DFT results

We ran r²SCAN on a Pd dopant on an As site (Pd_As) in cubic Cu₃AsS₄ [P4̄3m] (on 1 of 4 sublattice sites) and found that its density of states within about 0.4 eV of the Fermi level is 0.447 states/eV per atom.
We ran PBEsol on orthorhombic Al₄As₃Sb [Pmm2] (remark: doubtful) and found that its mean electronic relative permittivity is 10.37, its mean lattice thermal conductivity at 300 K is 36.17 W/(m K), its mean lattice thermal conductivity at 300 K with a single isotope of each element is 36.54 W/(m K) and its long-wavelength refractive index (mean over directions) is 3.220.
When interstitial H in Ag2SnTe2Se [Cmc21] (in the growth that favours it most) is calculated with r2SCAN+rVV10 with HSE06 band edges (remark: further charges may be stable), the formation energy with Fermi level at valence band top (charge +1) is 1.05 eV, the formation energy with Fermi level at valence band top (charge 0) is 1.58 eV and the formation energy with Fermi level at valence band top (charge -1) is 2.10 eV.
When BaCrTeO6 [C2] is calculated with r2SCAN, with HSE06's ε∞, the highest vibration at Γ, with the longitudinal shift is 741 cm⁻¹.
We ran HSE06+MBD (on r2SCAN+D4's structures) on orthorhombic Te₂SO₇ [Pmn2₁] (scheme: MBD, parts: layers) and found that its exfoliation energy in HSE06+MBD is 38.6 meV/Å².
When Na2CdMnCl6 [R3] is calculated with vdW-DF-cx, the calculated band gap is 1.86 eV.
We ran HSE06 with spin–orbit coupling on BaMgGe [P4/nmm] and found that its undoped Seebeck coefficient (300 K) is 14 μV/K, its undoped Seebeck coefficient (600 K) is 25 μV/K and its undoped Seebeck coefficient (900 K) is 31 μV/K.
When rhombohedral AgTi₂(AsO₄)₃ [R3̄c] is calculated with r²SCAN, the calculated least direct gap is 2.15 eV.
We ran r2SCAN+U on monoclinic CuMnRuO₆ [C2/c] and found that its states at the Fermi level per eV per atom of its element (Cu 3d) is 0.043, its states at the Fermi level per eV per atom of its element (Mn 3d) is 0.037, its states at the Fermi level per eV per atom of its element (Ru 4d) is 0.43 and its states at the Fermi level per eV per atom of its element (O 2p) is 0.11.
When monoclinic Ni₂Pt₆Au [C2/m] is calculated with r²SCAN, the electrons per atom (filled shells, Ni 3d) is 8.6, the band centre from the Fermi level (filled shells, Ni 3d) is -2.58 eV, the electrons per atom (filled shells, Pt 5d) is 9.0, the band centre from the Fermi level (filled shells, Pt 5d) is -3.38 eV, the electrons per atom (filled shells, Au 5d) is 9.7 and the band centre from the Fermi level (filled shells, Au 5d) is -4.58 eV.
When monoclinic Er₁₀Ru₁₀C₁₉ [Cm] is calculated with r²SCAN, the colour CIELAB (L*) is 71, the colour CIELAB (a*) is 0.00, the colour CIELAB (b*) is -1 and the colour CIELAB (C*) is 1.
We ran r²SCAN on B11 TiAg [P4/nmm] (at 600 K) (remark: metallic, and in good metals electrons carry most of the heat; by r2SCAN, their part is 71 W/(m K) at 300 K; the lattice part leaves out scattering by electrons, so may be too high) and found that its lattice thermal conductivity is 3.9 W/(m K), its isotopically pure lattice thermal conductivity is 3.9 W/(m K), its lattice thermal conductivity in 100 nm grains is 3.5 W/(m K), its lattice thermal diffusivity is 1.6 mm²/s, its isochoric heat capacity is 2.38 MJ/(m³ K) and its heat capacity weighted anharmonic linewidth percent of frequency is 2.9.
When a vacant O site (Va_O) in tetragonal TiSnO₄ [I4₁md] (8b (0 0.2 0.24), allowed μi giving the lowest defect E_form) is calculated with r2SCAN with HSE06 band edges (remark: further charges may be stable), the formation energy with Fermi level at valence band top (charge +2) is -3.62 eV, the formation energy with Fermi level at valence band top (charge +1) is -0.76 eV and the formation energy with Fermi level at valence band top (charge 0) is 1.64 eV.
We ran r2SCAN+rVV10 on monoclinic NiAuSn₄(0 0 1) surface [P2₁/c] (thickness t = 13.2 Å) and found that its work function is 4.49 eV.
We ran r2SCAN+rVV10 on monoclinic Na₂GaH₅ [C2/c] and found that its calculated band gap is 1.88 eV.
When the PbClF(001)/cubic GeTe(100) interface is calculated with r2SCAN+rVV10, the work of separation is 0.457 J/m², the shortest distance across is 2.95 Å and the interface dipole is 0.289 eV.